* SnTe3 (P4/mmm): r²SCAN+rVV10 compression modulus 50 GPa
* cubic CdSe(110)/tetragonal AlInAs2(100) [zincblende (110)] junction, coincidence cell 3: r²SCAN+rVV10 with HSE06 band edges (remark: this method missed its lab check) barrier height for holes going from the film to the substrate -0.75 eV, barrier height for electrons going from the substrate to the film -0.75 eV
* Ra2Ce2O5 (Pbam): r²SCAN+U E_f -3.25 eV atom⁻¹
* Sr4PBr5 (C2/m): r²SCAN+rVV10 rms vibrational amplitude of Sr in the a direction at 298 K 0.120 Å, b-axis RMS displacement of Sr at 298 K 0.112 Å, u_rms of Sr along c at 298 K 0.145 Å, rms vibrational amplitude of P in the a direction at 298 K 0.108 Å, b-axis RMS displacement of P at 298 K 0.099 Å, u_rms of P along c at 298 K 0.111 Å
* FeGaAl (P4/nmm), double counting: fixed, bands: r2scan, kelvin: 600: r²SCAN+DMFT at 600 K with a fixed double counting relative DMFT spectral weight of the magnetic ions at the poorer gap edge (taken as 0 for no gap or a gap set by a wide band) 0.00 %
* ordered Sr1.5Ca0.5Sb (Immm): r²SCAN+rVV10 compression modulus 32 GPa
* NiAl2S4 (Imma): r2SCAN meta-GGA ΔE_hull 28 meV/atom, energy of cohesion 4.38 eV atom⁻¹, crystallographic density D_x 3.27 g/cm³
* Sc6MoSb2 (P-62m): r2SCAN meta-GGA Re(ε) at 633 nm -1.7, imaginary relative permittivity (2nk) at 633 nm 19
* BaNi2S4 (P21/m): r2SCAN meta-GGA r²SCAN bandgap excluding SOC 0.77 eV
* TiTa2Nb2B6 (Cmmm): r2SCAN meta-GGA plasma energy 4.27 eV, Fermi-surface rms average of v_F 6.07 ×10⁵ m/s, ρ_0λ product 17.3 ×10⁻¹⁶ Ω m², ω_p,min 4.07 eV, plasma frequency along the direction where it is highest 4.63 eV, resistivity–mean free path product along the best axis 14.7 ×10⁻¹⁶ Ω m²
* BaSrY4O8 (Pmc21): r2SCAN meta-GGA crystallographic density D_x 5.56 g/cm³, E_compound − E_competing phases 4 meV/atom, energy of cohesion 6.68 eV atom⁻¹
* molybdenite (MoS2) (P63/mmc), O_{S}–C_{S} pair: HSE06 hybrid DFT (remark: C_S–O_S(-1) has its parts in two layers; shallow levels aren't counted) most negative thermodynamically stable charge state -1 e
* normal spinel MgAl2O4, +2.4% axial strain in the [111] direction: r²SCAN+D3(BJ) computed band gap E_g 6.04 eV
* AlCrUO6 (P-31c): r²SCAN+U spontaneous magnetization 0.36 T
* KNiTc2O8 (C2/m): r²SCAN+U (remark: has imaginary modes; without LO-TO splitting) highest phonon wavenumber at q = 0 (without LO–TO splitting) 937 cm⁻¹
* InAl2N3 (Cmc21): DFT (PBEsol) (remark: without LO-TO splitting) highest phonon wavenumber at q = 0 (without LO–TO splitting) 709 cm⁻¹
* amorphous Ge8Te27Se65: r²SCAN with HSE06's shift (remark: a learned potential made the glass) real part of the refractive index at 1550 nm 3.136
* ordered CdTe0.75Se0.25 (R3m), electron carriers: HSE06 + spin-orbit coupling Seebeck coefficient S at T = 600 K and doping concentration 1e+18 cm⁻³ -307 μV K⁻¹, Seebeck coefficient S at T = 600 K and doping concentration 1e+19 cm⁻³ -135 μV K⁻¹, Seebeck coefficient S at T = 600 K and doping concentration 1e+20 cm⁻³ -43 μV K⁻¹
* Mg4GaAl (Amm2): r2SCAN meta-GGA E_f -0.03 eV atom⁻¹
* cubic VH2(111) on a cubic Rh2P(111) substrate: r²SCAN+rVV10 work of separation per unit area 2.16 J/m², shortest interfacial contact distance 1.73 Å, work function difference (film minus the substrate) -0.13 eV
* In2AlPSb2 (Cm): DFT-LDA frequency of the lowest Γ-point optical mode (negative values denote imaginary frequencies) 48.40 cm⁻¹
* 6R-PbI2 (R-3m), electrons: HSE06 + spin-orbit coupling Seebeck coefficient S at room temperature and doping concentration 1e+18 cm⁻³ -444 μV K⁻¹, Seebeck coefficient S at room temperature and doping concentration 1e+19 cm⁻³ -253 μV K⁻¹, Seebeck coefficient S at room temperature and doping concentration 1e+20 cm⁻³ -101 μV K⁻¹, Seebeck coefficient S at room temperature and doping concentration 1e+21 cm⁻³ -16 μV K⁻¹
* Ti5Pt3 (P-4m2): PET-OMat-S (machine-learned potential) c44 68.55 GPa, ν (Hill average) 0.308, polycrystalline longitudinal sound velocity 5.115 km/s, polycrystalline shear wave velocity 2.692 km/s, θ_D from the mean sound velocity 357.2 K
* Li24Zr6O19(O2)5 (Cm): HSE06 hybrid DFT computed band gap E_g 4.78 eV
* HfPtCuGa (F-43m): r2SCAN meta-GGA reflectivity (450 nm) 43 %, reflectivity (550 nm) 47 %, reflectivity (633 nm) 64 %, reflectivity (650 nm) 64 %
* Ba2Ga6O11 (Pnnm), V_{O} center, 8h site at (0.18, 0.55, 0.16): DD-RSH-CAM (remark: further charges may be stable) charge-state transition level (2+/0) referenced to the VBM 4.13 eV, charge-state transition level (2+/0) under the CBM 2.15 eV
* Na3Mg3Hf7TaN14 (R3): r2SCAN meta-GGA crystallographic density D_x 9.02 g/cm³, energy of cohesion 6.11 eV atom⁻¹
* SrRhPtAl5 (Imm2): r2SCAN meta-GGA average atomic basin volume of strontium from Bader analysis 19.0 Å3, average atomic basin volume of rhodium from Bader analysis 36.8 Å3, average atomic basin volume of platinum from Bader analysis 38.7 Å3, average atomic basin volume of aluminum from Bader analysis 11.3 Å3
* Fe2Ga3N5 (Cmc21): r2SCAN meta-GGA compression modulus 186 GPa
* VMoO5 (P4/n), calculated at 300 K: r²SCAN+U+rVV10 κ-weighted median phonon group velocity for transport along the least conductive direction 1.8 km/s, median τ_ph (heat carriers, lowest-κ direction) 5.4 ps
* SbAsTe3 (C2/m): r²SCAN shifted to the HSE06 gap + spin-orbit coupling index of refraction for b-polarized light (589 nm) 4.03, refractive index (589 nm, nearly ⊥ ab plane) 5.06, 589 nm refractive index along an indicatrix axis inclined at 3° to a 5.67
* Ba2BiI (R-3m): r²SCAN+rVV10 shifted to the HSE06 gap computed absorption onset relative to the band gap 0.12 eV, energy at which direct absorption first reaches 10 per micrometre 2.01 eV, α at 589 nm (direct transitions only) 12 per μm, ideal solar cell efficiency for a 0.5 μm thick absorber with direct absorption only 28.8 %